Simulation summary

Calculations on RbKAuAs (P21/m) with MACE-MPA-0 (machine-learned potential) yield a unit-cell volume of 258.8 Å³ and a number of atoms in the cell of 8. Calculations on GeHf2O8Si (I-4m2, #119) with r²SCAN yield a unit-cell volume (24 atoms) of 268.8 Å³.